DFT results

compound & symmetry & theory & result \\
\hline
YGaH₆ & R-3m, rhombohedral & r²SCAN & unit cell volume (hexagonal axes) 205.0 Å³; number of formula units Z 3 \\
Cs₃Sb₂Cl₉ & R3m, rhombohedral & r²SCAN+rVV10 & unit cell volume (hexagonal axes, Z = 3) 1320 Å³; volume per atom 31.43 Å³ \\
Hf₃ZrSe₈ & C2/m, monoclinic & PET-OMAD-S+D3(BJ) (machine-learned potential) & cell volume 559.9 Å³; number of formula units Z 2 \\
Ag₂HgGeSe₂Te₂ & Fmm2, orthorhombic & r²SCAN+rVV10 & volume of the unit cell (Z = 4) 923.5 Å³ \\
MgO & Fm-3m, cubic & GGA-PBE & unit-cell volume (8 atoms) 77.00 Å³ \\
V₂AlN & R-3m, rhombohedral & PET-OMat-S (machine-learned potential) & cell volume (hexagonal axes, 12 atoms) 143.8 Å³ \\
Li₇TlGa₈Te₁₆ & P-4, tetragonal & r²SCAN & volume of the unit cell (32 atoms) 1005 Å³ \\
InGaS₃ & R3c, rhombohedral & GGA-PBE & volume of the unit cell (hexagonal axes, 30 atoms) 622.7 Å³ \\
Li₃BP₂O₈ & P-1, triclinic & r²SCAN & unit cell volume (28 atoms) 278.9 Å³ \\
Sc₇HfIr₁₆Al₈ & Fm-3m, cubic & r²SCAN & unit cell volume 1919 Å³; number of formula units Z 4; volume per atom 14.99 Å³ \\
V5Si & Cmmm & HISS & unit cell volume (Z = 2) 152.7 Å³; volume per atom 12.72 Å³ \\
MnBi₂S₄ & R-3m, rhombohedral & optB88-vdW & cell volume V (hexagonal axes) 505.4 Å³; number of atoms in the cell 21 \\
SrAu₅ & P6/mmm, hexagonal & r²SCAN & unit cell volume 127.9 Å³; number of formula units Z 1; volume per atom 21.32 Å³ \\
RbAg2YCl6 & R-3 & r²SCANh+SOC & unit cell volume (hexagonal axes) 950.4 Å³; number of formula units Z 3 \\
chalcopyrite CuInS₂ & - & r²SCAN & unit cell volume 339.4 Å³; number of atoms in the cell 16; volume per atom 21.21 Å³ \\
Mn₄Ir₇Ge₆ & Im-3m, cubic & r²SCAN & conventional cell volume (Z = 2) 519.2 Å³; volume per atom 15.27 Å³ \\
ZrNb2Pt & P42/mmc & GGA-PBEsol & unit-cell volume 141.6 Å³; number of formula units Z 2 \\
NaTaO₃ & Fddd, orthorhombic & r²SCAN & unit-cell volume (80 atoms) 1051 Å³ \\
Sr₃PbO₄ & Pm-3m, cubic & MACE-MPA-0 (machine-learned potential) & volume of the conventional unit cell (8 atoms) 142.4 Å³ \\
Mg₂ScCl₆ & P-1, triclinic & r²SCAN+rVV10 & volume of the conventional unit cell 406.8 Å³; number of formula units Z 2; volume per atom 22.60 Å³ \\
Sc2AgCu2 & I4/mmm & r²SCAN+rVV10 & unit cell volume (Z = 2) 166.9 Å³ \\
HfMoI7 & C2/m & r²SCAN+rVV10 & cell volume 1378 Å³; number of atoms in the cell 36 \\
PtTeSeS₃ & P1, triclinic & rVV10 & cell volume 139.1 Å³; number of atoms in the cell 6 \\
ZrTi₅Co₆ & Cmmm, orthorhombic & r²SCAN & unit cell volume 333.4 Å³; number of formula units Z 2 \\
Ga2C3N6 & R-3c & PET-MAD-S 1.6 (machine-learned potential) & volume of the unit cell (hexagonal axes) 740.4 Å³; number of atoms in the cell 66 \\
Ru3PtAl4 & Pmmm & MACE-MPA-0 (machine-learned potential) & volume of the unit cell (8 atoms) 109.6 Å³; volume per atom 13.69 Å³ \\
Cd2FeI6 & C2/m & r²SCAN+U+rVV10 & unit cell volume (18 atoms) 626.4 Å³; volume per atom 34.80 Å³ \\
PdH & Fm-3m, cubic & r²SCAN+rVV10 & volume of the conventional unit cell 68.16 Å³; number of atoms in the cell 8; volume per atom 8.520 Å³ \\
Na₂CuAuBr₆ & P1, triclinic & r²SCAN+rVV10 & volume of the conventional unit cell (10 atoms) 272.8 Å³ \\
PtSbAs & P2₁/c, monoclinic & r²SCAN & unit cell volume 254.5 Å³; number of formula units Z 4 \\
HfZrO₄ & Pm, monoclinic & GGA-PBEsol & cell volume (6 atoms) 66.85 Å³ \\
CaMgCu & Pbcm, orthorhombic & MACE-MPA-0 (machine-learned potential) & cell volume V 282.2 Å³; number of atoms in the cell 12 \\